Calculated properties

- WF<sub>5</sub> in C2/c: r2SCAN+U+rVV10 bulk over shear modulus 2.40, longitudinal sound speed 2.58 km/s, transverse sound speed 1.33 km/s, mean sound speed 1.49 km/s, Debye temperature 186 K, minimum lattice thermal conductivity 0.51 W/(m K)
- Cu<sub>2</sub>ZrSeS<sub>2</sub> in C2/m: r²SCAN bulk over shear modulus 2.34, longitudinal sound speed 4.03 km/s, transverse sound speed 2.10 km/s, mean sound speed 2.35 km/s, Debye temperature 257 K, minimum lattice thermal conductivity 0.62 W/(m K)
- V5Mn4Pd in P4/mmm: r²SCAN (remark: metallic, and in good metals electrons carry most of the heat) bulk over shear modulus 1.52, longitudinal sound speed 5.15 km/s, transverse sound speed 3.05 km/s, mean sound speed 3.38 km/s, Debye temperature 422 K, minimum lattice thermal conductivity 1.1 W/(m K)
- Sr<sub>9</sub>Sn<sub>3</sub>N<sub>2</sub> in P-3m1: r²SCAN (remark: metallic, and in good metals electrons carry most of the heat) bulk over shear modulus 1.43, longitudinal sound speed 3.87 km/s, transverse sound speed 2.33 km/s, mean sound speed 2.57 km/s, Debye temperature 243 K, minimum lattice thermal conductivity 0.48 W/(m K)
- Ca<sub>4</sub>AsNTe in Cmcm: r2SCAN+rVV10 bulk over shear modulus 1.46, longitudinal sound speed 5.41 km/s, transverse sound speed 3.23 km/s, mean sound speed 3.58 km/s, Debye temperature 368 K, minimum lattice thermal conductivity 0.79 W/(m K)
- Pd<sub>7</sub>Te in Fm-3m: r²SCAN (remark: metallic, and in good metals electrons carry most of the heat) bulk over shear modulus 6.38, longitudinal sound speed 4.19 km/s, transverse sound speed 1.51 km/s, mean sound speed 1.71 km/s, Debye temperature 204 K, minimum lattice thermal conductivity 0.64 W/(m K)
- Ni<sub>2</sub>CrTi<sub>3</sub>(PO<sub>4</sub>)<sub>6</sub> in R3: r2SCAN+U bulk over shear modulus 2.23, longitudinal sound speed 8.27 km/s, transverse sound speed 4.39 km/s, mean sound speed 4.90 km/s, Debye temperature 638 K, minimum lattice thermal conductivity 1.8 W/(m K)
- Ba<sub>2</sub>ScP<sub>2</sub> in Ibam: r2SCAN+rVV10 (remark: metallic, and in good metals electrons carry most of the heat) bulk over shear modulus 2.51, longitudinal sound speed 4.10 km/s, transverse sound speed 2.09 km/s, mean sound speed 2.34 km/s, Debye temperature 224 K, minimum lattice thermal conductivity 0.48 W/(m K)
- La<sub>5</sub>SnSb<sub>4</sub> in I4/m: r2SCAN+rVV10 (remark: metallic, and in good metals electrons carry most of the heat) bulk over shear modulus 2.10, longitudinal sound speed 3.82 km/s, transverse sound speed 2.06 km/s, mean sound speed 2.30 km/s, Debye temperature 210 K, minimum lattice thermal conductivity 0.41 W/(m K)
- YPt7P2 in I4/mmm: r²SCAN (remark: metallic, and in good metals electrons carry most of the heat) bulk over shear modulus 4.36, longitudinal sound speed 4.14 km/s, transverse sound speed 1.74 km/s, mean sound speed 1.96 km/s, Debye temperature 231 K, minimum lattice thermal conductivity 0.66 W/(m K)
- NiPdTeO<sub>6</sub> in P4<sub>2</sub>nm: r2SCAN+U bulk over shear modulus 2.66, longitudinal sound speed 6.72 km/s, transverse sound speed 3.36 km/s, mean sound speed 3.77 km/s, Debye temperature 509 K, minimum lattice thermal conductivity 1.5 W/(m K)
- Pd<sub>5</sub>Sn in Cmmm: r²SCAN (remark: metallic, and in good metals electrons carry most of the heat) bulk over shear modulus 3.51, longitudinal sound speed 4.54 km/s, transverse sound speed 2.06 km/s, mean sound speed 2.33 km/s, Debye temperature 277 K, minimum lattice thermal conductivity 0.77 W/(m K)
- Co<sub>3</sub>Ni in I4/mmm: r²SCAN (remark: metallic, and in good metals electrons carry most of the heat) bulk over shear modulus 2.13, longitudinal sound speed 6.21 km/s, transverse sound speed 3.34 km/s, mean sound speed 3.73 km/s, Debye temperature 504 K, minimum lattice thermal conductivity 1.5 W/(m K)
- ScVCu<sub>4</sub>Zn<sub>2</sub> in P4/mmm: r²SCAN (remark: metallic, and in good metals electrons carry most of the heat) bulk over shear modulus 2.38, longitudinal sound speed 5.09 km/s, transverse sound speed 2.64 km/s, mean sound speed 2.96 km/s, Debye temperature 370 K, minimum lattice thermal conductivity 1.0 W/(m K)
- BaCoNiP<sub>2</sub> in I-4m2: r²SCAN (remark: metallic, and in good metals electrons carry most of the heat) bulk over shear modulus 1.68, longitudinal sound speed 5.07 km/s, transverse sound speed 2.92 km/s, mean sound speed 3.25 km/s, Debye temperature 368 K, minimum lattice thermal conductivity 0.88 W/(m K)
- Cu<sub>2</sub>NiS<sub>3</sub> in Cc: r²SCAN (remark: metallic, and in good metals electrons carry most of the heat) bulk over shear modulus 3.54, longitudinal sound speed 5.18 km/s, transverse sound speed 2.34 km/s, mean sound speed 2.64 km/s, Debye temperature 306 K, minimum lattice thermal conductivity 0.83 W/(m K)